With r2SCAN meta-GGA, we obtain for Au$_5$In in No. 12 a ratio of absorption cross-section to particle volume for a small sphere suspended in water at wavelengths of 400 to 700 nm of 26 μm²/μm³ and a ratio of absorption cross-section to particle volume for a small sphere suspended in water at wavelengths of 700 to 1350 nm of 1.7 μm²/μm³.

With r2SCAN meta-GGA, we obtain for SrCaAl$_2$ in No. 63 a ratio of absorption cross-section to particle volume for a small sphere suspended in water at wavelengths of 400 to 700 nm of 31 μm²/μm³ and a ratio of absorption cross-section to particle volume for a small sphere suspended in water at wavelengths of 700 to 1350 nm of 6.6 μm²/μm³.

Calculations on SrAlSi$_2$ in No. 164 with r2SCAN meta-GGA yield a ratio of absorption cross-section to particle volume for a small sphere suspended in water at wavelengths of 400 to 700 nm of 7.3 μm²/μm³ and a ratio of absorption cross-section to particle volume for a small sphere suspended in water at wavelengths of 700 to 1350 nm of 3.0 μm²/μm³.

Calculations on TiTa$_3$Ru$_4$ in No. 47 with r2SCAN meta-GGA yield a ratio of absorption cross-section to particle volume for a small sphere suspended in water at wavelengths of 400 to 700 nm of 7.6 μm²/μm³ and a ratio of absorption cross-section to particle volume for a small sphere suspended in water at wavelengths of 700 to 1350 nm of 6.3 μm²/μm³.

With r2SCAN meta-GGA, we obtain for Zr$_8$In$_2$C$_3$N$_3$ in No. 164 a ratio of absorption cross-section to particle volume for a small sphere suspended in water at wavelengths of 400 to 700 nm of 18 μm²/μm³ and a ratio of absorption cross-section to particle volume for a small sphere suspended in water at wavelengths of 700 to 1350 nm of 5.0 μm²/μm³.

Calculations on ZnZr$_2$Se$_4$ in No. 227 with r2SCAN meta-GGA yield a ratio of absorption cross-section to particle volume for a small sphere suspended in water at wavelengths of 400 to 700 nm of 10 μm²/μm³ and a ratio of absorption cross-section to particle volume for a small sphere suspended in water at wavelengths of 700 to 1350 nm of 20 μm²/μm³.

Calculations on Sc3Ni2Al in P4/mmm with r2SCAN meta-GGA yield a ratio of absorption cross-section to particle volume for a small sphere suspended in water at wavelengths of 400 to 700 nm of 17 μm²/μm³ and a ratio of absorption cross-section to particle volume for a small sphere suspended in water at wavelengths of 700 to 1350 nm of 8.6 μm²/μm³.

With r2SCAN+rVV10, we obtain for CeAuSb in No. 194 a ratio of absorption cross-section to particle volume for a small sphere suspended in water at wavelengths of 400 to 700 nm of 12 μm²/μm³ and a ratio of absorption cross-section to particle volume for a small sphere suspended in water at wavelengths of 700 to 1350 nm of 3.0 μm²/μm³.

With r2SCAN meta-GGA, we obtain for Sc$_2$MgInC in No. 123 a ratio of absorption cross-section to particle volume for a small sphere suspended in water at wavelengths of 400 to 700 nm of 16 μm²/μm³ and a ratio of absorption cross-section to particle volume for a small sphere suspended in water at wavelengths of 700 to 1350 nm of 9.1 μm²/μm³.

Calculations on ScPd$_5$Al in No. 123 with r2SCAN meta-GGA yield a ratio of absorption cross-section to particle volume for a small sphere suspended in water at wavelengths of 400 to 700 nm of 10 μm²/μm³ and a ratio of absorption cross-section to particle volume for a small sphere suspended in water at wavelengths of 700 to 1350 nm of 6.0 μm²/μm³.

Calculations on Ni4AuN in C2/c with r2SCAN meta-GGA yield a ratio of absorption cross-section to particle volume for a small sphere suspended in water at wavelengths of 400 to 700 nm of 17 μm²/μm³ and a ratio of absorption cross-section to particle volume for a small sphere suspended in water at wavelengths of 700 to 1350 nm of 5.2 μm²/μm³.

With r2SCAN meta-GGA, we obtain for La$_2$MgRh$_4$Bi$_3$ in No. 115 a ratio of absorption cross-section to particle volume for a small sphere suspended in water at wavelengths of 400 to 700 nm of 17 μm²/μm³ and a ratio of absorption cross-section to particle volume for a small sphere suspended in water at wavelengths of 700 to 1350 nm of 7.0 μm²/μm³.

With r2SCAN meta-GGA, we obtain for Hf$_6$NiIr$_5$ in No. 71 a ratio of absorption cross-section to particle volume for a small sphere suspended in water at wavelengths of 400 to 700 nm of 17 μm²/μm³ and a ratio of absorption cross-section to particle volume for a small sphere suspended in water at wavelengths of 700 to 1350 nm of 6.1 μm²/μm³.

Calculations on La$_2$Pd$_4$SnSb$_3$ in No. 115 with r2SCAN meta-GGA yield a ratio of absorption cross-section to particle volume for a small sphere suspended in water at wavelengths of 400 to 700 nm of 19 μm²/μm³ and a ratio of absorption cross-section to particle volume for a small sphere suspended in water at wavelengths of 700 to 1350 nm of 8.1 μm²/μm³.

With r2SCAN meta-GGA, we obtain for NiRh$_4$CuIn$_2$ in No. 123 a ratio of absorption cross-section to particle volume for a small sphere suspended in water at wavelengths of 400 to 700 nm of 17 μm²/μm³ and a ratio of absorption cross-section to particle volume for a small sphere suspended in water at wavelengths of 700 to 1350 nm of 4.6 μm²/μm³.

Calculations on MgAu$_8$ in No. 139 with r2SCAN meta-GGA yield a ratio of absorption cross-section to particle volume for a small sphere suspended in water at wavelengths of 400 to 700 nm of 31 μm²/μm³ and a ratio of absorption cross-section to particle volume for a small sphere suspended in water at wavelengths of 700 to 1350 nm of 1.4 μm²/μm³.

With r2SCAN meta-GGA, we obtain for La$_2$Ir$_4$CuSn$_3$ in No. 115 a ratio of absorption cross-section to particle volume for a small sphere suspended in water at wavelengths of 400 to 700 nm of 17 μm²/μm³ and a ratio of absorption cross-section to particle volume for a small sphere suspended in water at wavelengths of 700 to 1350 nm of 4.7 μm²/μm³.

With r2SCAN meta-GGA, we obtain for Fe$_5$ZnAl$_2$ in No. 139 a ratio of absorption cross-section to particle volume for a small sphere suspended in water at wavelengths of 400 to 700 nm of 19 μm²/μm³ and a ratio of absorption cross-section to particle volume for a small sphere suspended in water at wavelengths of 700 to 1350 nm of 5.8 μm²/μm³.

With r2SCAN meta-GGA, we obtain for AlSb$_2$O$_6$ in No. 150 a ratio of absorption cross-section to particle volume for a small sphere suspended in water at wavelengths of 400 to 700 nm of 6.8 μm²/μm³ and a ratio of absorption cross-section to particle volume for a small sphere suspended in water at wavelengths of 700 to 1350 nm of 23 μm²/μm³.

Calculations on Ca$_8$Mg$_2$Ir in No. 12 with r2SCAN meta-GGA yield a ratio of absorption cross-section to particle volume for a small sphere suspended in water at wavelengths of 400 to 700 nm of 49 μm²/μm³ and a ratio of absorption cross-section to particle volume for a small sphere suspended in water at wavelengths of 700 to 1350 nm of 6.6 μm²/μm³.

With r2SCAN meta-GGA, we obtain for LaRu$_3$B$_2$ in No. 191 a ratio of absorption cross-section to particle volume for a small sphere suspended in water at wavelengths of 400 to 700 nm of 14 μm²/μm³ and a ratio of absorption cross-section to particle volume for a small sphere suspended in water at wavelengths of 700 to 1350 nm of 5.5 μm²/μm³.

Calculations on La$_2$IrAu$_3$Ge$_4$ in No. 99 with r2SCAN meta-GGA yield a ratio of absorption cross-section to particle volume for a small sphere suspended in water at wavelengths of 400 to 700 nm of 17 μm²/μm³ and a ratio of absorption cross-section to particle volume for a small sphere suspended in water at wavelengths of 700 to 1350 nm of 7.1 μm²/μm³.

With r2SCAN meta-GGA, we obtain for CaAl$_2$Si$_2$ in No. 194 a ratio of absorption cross-section to particle volume for a small sphere suspended in water at wavelengths of 400 to 700 nm of 5.3 μm²/μm³ and a ratio of absorption cross-section to particle volume for a small sphere suspended in water at wavelengths of 700 to 1350 nm of 1.6 μm²/μm³.

With r2SCAN meta-GGA, we obtain for PdAu6Sn in Amm2 a ratio of absorption cross-section to particle volume for a small sphere suspended in water at wavelengths of 400 to 700 nm of 21 μm²/μm³ and a ratio of absorption cross-section to particle volume for a small sphere suspended in water at wavelengths of 700 to 1350 nm of 3.5 μm²/μm³.

Calculations on W$_2$Ga$_2$Al$_7$ in No. 12 with r2SCAN meta-GGA yield a ratio of absorption cross-section to particle volume for a small sphere suspended in water at wavelengths of 400 to 700 nm of 8.7 μm²/μm³ and a ratio of absorption cross-section to particle volume for a small sphere suspended in water at wavelengths of 700 to 1350 nm of 4.0 μm²/μm³.

With r2SCAN meta-GGA, we obtain for Ba$_2$YZrO$_6$ in No. 225 a ratio of absorption cross-section to particle volume for a small sphere suspended in water at wavelengths of 400 to 700 nm of 0.81 μm²/μm³ and a ratio of absorption cross-section to particle volume for a small sphere suspended in water at wavelengths of 700 to 1350 nm of 3.7 μm²/μm³.

With r2SCAN meta-GGA, we obtain for Sc$_6$Zn$_2$ON in No. 225 a ratio of absorption cross-section to particle volume for a small sphere suspended in water at wavelengths of 400 to 700 nm of 17 μm²/μm³ and a ratio of absorption cross-section to particle volume for a small sphere suspended in water at wavelengths of 700 to 1350 nm of 3.9 μm²/μm³.

With r2SCAN meta-GGA, we obtain for La2Ni5Cu5 in Pmmm a ratio of absorption cross-section to particle volume for a small sphere suspended in water at wavelengths of 400 to 700 nm of 17 μm²/μm³ and a ratio of absorption cross-section to particle volume for a small sphere suspended in water at wavelengths of 700 to 1350 nm of 3.8 μm²/μm³.

Calculations on CaNi2In3 in Cmcm with r2SCAN meta-GGA yield a ratio of absorption cross-section to particle volume for a small sphere suspended in water at wavelengths of 400 to 700 nm of 15 μm²/μm³ and a ratio of absorption cross-section to particle volume for a small sphere suspended in water at wavelengths of 700 to 1350 nm of 6.2 μm²/μm³.

With r2SCAN meta-GGA, we obtain for Y6Ru2Ga in Immm a ratio of absorption cross-section to particle volume for a small sphere suspended in water at wavelengths of 400 to 700 nm of 15 μm²/μm³ and a ratio of absorption cross-section to particle volume for a small sphere suspended in water at wavelengths of 700 to 1350 nm of 4.6 μm²/μm³.

Calculations on W$_5$As$_4$ in No. 87 with r2SCAN meta-GGA yield a ratio of absorption cross-section to particle volume for a small sphere suspended in water at wavelengths of 400 to 700 nm of 12 μm²/μm³ and a ratio of absorption cross-section to particle volume for a small sphere suspended in water at wavelengths of 700 to 1350 nm of 4.8 μm²/μm³.

Calculations on NiAl3 in Cmcm with r2SCAN meta-GGA yield a ratio of absorption cross-section to particle volume for a small sphere suspended in water at wavelengths of 400 to 700 nm of 11 μm²/μm³ and a ratio of absorption cross-section to particle volume for a small sphere suspended in water at wavelengths of 700 to 1350 nm of 3.4 μm²/μm³.